First-principles data

Mg₄PtCuGe₂ (P6̄m2)
functional: DFT (PBEsol)
remark: without LO-TO splitting
highest optical phonon frequency at Γ: 317 cm⁻¹

Ag₅VO₄F₂ (Amm2)
functional: DFT (r2SCAN)
electron effective mass along the a axis: 1.2 m_0
electron effective mass along the b axis: 1.5 m_0
electron effective mass along c: 1.8 m_0

lanthanum pentaphosphide (P2₁/m)
functional: r²SCAN shifted to the HSE06 gap
theoretical excess of the optical onset over the energy gap: 0.31 eV
lowest photon energy with direct absorption coefficient α_dir ≥ 10 μm⁻¹: 2.03 eV
optical absorption coefficient for vertical transitions at a wavelength of 589 nm: 11 per μm
limiting efficiency of a 0.5-micrometre-thick solar cell based on the direct absorption spectrum: 14.3 %

non-crystalline Si₉₃N₇ (2.336 g/cm3)
functional: r²SCAN+rVV10
remark: a learned potential made the glass
specific heat capacity in the harmonic approximation at 500 K: 0.837 J/g·K
specific heat capacity in the harmonic approximation at 600 K: 0.861 J/g·K

SnGeSSe (Pmmn), at p = 0.5 GPa
functional: DFT (PBEsol)
lowest optical-branch frequency at the BZ center (negative for an imaginary mode): -54.66 cm⁻¹

magnesium oxide (100)/beryllium sulfide (100) heterointerface
functional: r²SCAN+rVV10 with HSE06 band edges
ΔE_v (MgO relative to BeS): -2.15 eV
ΔE_c (MgO relative to BeS): 0.468 eV

Cr2GaC (P63/mmc)
functional: vdW-DF-cx
lattice constant a: 2.847 Å
lattice constant c: 12.389 Å
measured: a = 2.88, c = 12.61 Å (MAX phase)

YFeAl3 (Pnma)
functional: DFT (r2SCAN)
logarithmic volume derivative of the magnetic moment: 1.42
bulk modulus (K): 87.6 GPa

CdMnSe₂ (P3m1)
functional: hybrid DFT (HSE06)
theoretical E_g (direct): 2.31 eV

Y₂Nb₂C₃ (C2/m)
functional: DFT (r2SCAN)
stiffness matrix element C11: 265 GPa
stiffness matrix element C12: 83.6 GPa
stiffness matrix element C13: 98.0 GPa
stiffness matrix element C22: 311 GPa
stiffness matrix element C23: 63.7 GPa
stiffness matrix element C33: 327 GPa

Co₂TiSe₃ (P2₁/m)
functional: r²SCAN+rVV10
logarithmic volume derivative of the magnetic moment: 0.41
bulk modulus (K): 29.1 GPa

TlP5 (Pmc21)
functional: DFT (r2SCAN)
average phonon frequency of the Tl atoms: 38 cm⁻¹
average phonon frequency of the P atoms: 287 cm⁻¹